Computed values

With r2SCAN+rVV10, we obtain for Cu2S (copper(I) sulfide) (Pn-3m) a magnetic moment per formula unit of 0.00 μB.